formula; space group; method; remark; result
a-Te-Ge-Se (33 at.% Ge and 27 at.% Se, balance Te); -; r²SCAN+rVV10; a learned potential made the glass; "vibrational entropy at 300 K 5.32 k_B per atom; zero-point energy 23.5 meV/atom"
Ag2In2La; I4/mmm; r2SCAN meta-GGA; -; "energy above hull 36 meV/atom; cohesive energy 3.27 eV/atom; states at Fermi level 0.53 per eV per atom; unenhanced Sommerfeld coefficient 6.20 mJ/(mol K²); density 7.94 g/cm³"